Simulation summary

Within PET-OMAD-S (machine-learned potential), BeZnS2 (Pna21) is found to have a cell volume (Z = 4) of 264.0 Å³ and a volume per atom of 16.50 Å³.